Simulation summary

CuGaF6 (space group Fm-3m); r2SCAN; total spin moment: 0.00 μB/formula unit